compound; symmetry; system; theory; result
CsNiIrBr6; No. 149; 193Ir Mössbauer spectroscopy; r2SCAN+rVV10; δ(Ir) relative to metallic Ir -1.91 mm/s
Sr3Ir2As4; No. 12; 193Ir Mössbauer spectroscopy; r²SCAN; δ(Ir) relative to metallic Ir -0.42 mm/s
MgIrGe; No. 129; 193Ir Mössbauer spectroscopy; r²SCAN; δ(Ir) relative to metallic Ir -0.52 mm/s
Sr2IrPd3Ga4; P-4m2; 193Ir Mössbauer spectrum; r²SCAN; δ(Ir) relative to metallic Ir 0.10 mm/s
CaYIr; No. 216; 193Ir Mössbauer spectroscopy; r²SCAN; "δ(Ir) relative to metallic Ir 2.71 mm/s; Ir quadrupole splitting 0.00 mm/s"
Sc2IrSi; No. 11; 193Ir Mössbauer spectroscopy; r²SCAN; δ(Ir) relative to metallic Ir 1.40 mm/s